First-principles data

crystal & symmetry & case & theory & remark & formation energy E$_{f}$ [eV] \\
\hline
PdNiGe & P4/nmm & neutral N interstitial, 24-atom cell, from the pure elements & OFR2 & doubtful: it includes the strain energy of another functional's geometry & 3.48 \\
indium bismuth selenide InBi$_{4}$Se$_{7}$ & P$\bar{3}$m1, trigonal & neutral selenium vacancy (V$_{Se}$) (site 3 of 4), 36-atom supercell, referenced to the pure elements & rVV10 & - & 1.69 \\
Pb$_{4}$Sn$_{2}$Se$_{5}$Te & P3m1, trigonal & neutral lead vacancy (V$_{Pb}$) (site 2 of 4), 36-atom supercell, referenced to the pure elements & LDA & doubtful: it includes the strain energy of another functional's geometry & 1.84 \\
yttrium osmium silicide YOs$_{2}$Si$_{2}$ & I4/mmm, tetragonal & neutral antisite osmium on the silicon sublattice (Os$_{Si}$), 25-atom supercell, referenced to the pure elements & BEEF-vdW & doubtful: it includes the strain energy of another functional's geometry & 2.57 \\
intermetallic Ca$_{2}$RhIn$_{3}$ & R$\bar{3}$m, rhombohedral & neutral antisite calcium on the rhodium sublattice (Ca$_{Rh}$), 24-atom supercell, referenced to the pure elements & OFR2 & doubtful: it includes the strain energy of another functional's geometry & 0.48 \\
La12Y3Sc & P4/mmm & neutral La vacancy (site 3 of 5), 32-atom cell, from the pure elements & SG4 & doubtful: it includes the strain energy of another functional's geometry & 2.03 \\
HfTaSe3Te & P3m1 & neutral Se vacancy (site 3 of 3), 24-atom cell, from the pure elements & PET-MAD-S 1.6 (machine-learned potential) & doubtful: it includes the strain energy of another functional's geometry & 3.53 \\
Hf4ZrS8Te2 & P3m1 & neutral Zr-on-Hf antisite (site 4 of 4), 45-atom cell, from the pure elements & HSE06+D3(BJ) & doubtful: it includes the strain energy of another functional's geometry & -0.09 \\
Y$_{2}$CuGeBi & P6$_{3}$/mmc, hexagonal & neutral antisite bismuth on the copper sublattice (Bi$_{Cu}$), 30-atom supercell, referenced to the pure elements & MACE-MPA-0 (machine-learned potential) & - & 1.59 \\
Pd$_{4}$Ni$_{2}$Ge$_{2}$Si & Amm2, orthorhombic & neutral silicon vacancy (V$_{Si}$), 36-atom supercell, referenced to the pure elements & r²SCAN+rVV10 & - & 3.49 \\
In5Ga3Te3Se5 & P1 & neutral Se vacancy (site 2 of 5), 32-atom cell, from the pure elements & r²SCAN+D3(BJ) & - & 2.81 \\
SnGeSi2Se8 & C2 & neutral Sn vacancy, 48-atom cell, from the pure elements & PET-OMat-S (machine-learned potential) & - & 3.55 \\